First-principles data

r²SCAN run on BaCaMg₂Ge₂ (P3̄m1) finished: S_vib(50 K) = 31.8 J/(mol K), S_vib(100 K) = 86.4 J/(mol K), S_vib(200 K) = 169.8 J/(mol K), S_vib(298 K) = 224.4 J/(mol K), S_vib(600 K) = 326.4 J/(mol K), S_vib(1000 K) = 402.0 J/(mol K)
r²SCAN run on pekovite (SrSi₂B₂O₈) finished: isochoric heat capacity CV at T = 50 K = 22 J/(mol K), isochoric heat capacity CV at T = 100 K = 64 J/(mol K), isochoric heat capacity CV at T = 200 K = 133 J/(mol K), isochoric heat capacity CV at T = 298 K = 185 J/(mol K), isochoric heat capacity CV at T = 600 K = 269 J/(mol K), isochoric heat capacity CV at T = 1000 K = 302 J/(mol K)
PBEsol+DMFT run on Co4GaSn3 (Pmmm) finished: electronic specific-heat coefficient γ = 43.784 mJ/(mol K²)
r²SCAN run on La₂Au₄Ge₃Sb (P4̄m2) finished: hull distance = 54 meV/atom, cohesive energy = 4.20 eV/atom, electronic DOS g(EF) = 0.43 per eV per atom, unrenormalized Sommerfeld coefficient γ0 = 10.1 mJ/(mol K²), density ρ = 10.54 g/cm³, ΔEf with SOC = -0.640 eV/atom